1. MnZrO3 in R3c, no. 161: Meep, on r2SCAN with the gap of HSE06 wire-grid PER at 248 nm 8.7 dB, transmission of the wire grid at 248 nm 72 %
2. Ni4SnAs3 in Imm2: Meep, on r2SCAN wire-grid PER at 248 nm 28.3 dB, transmission of the wire grid at 248 nm 49 %
3. ZrTaC2 in R-3m, no. 166: Meep, on r2SCAN wire-grid PER at 248 nm 37.9 dB, transmission of the wire grid at 248 nm 43 %
4. Fe2Pt5 in C2/c, no. 15: Meep, on r2SCAN wire-grid PER at 248 nm 22.1 dB, transmission of the wire grid at 248 nm 46 %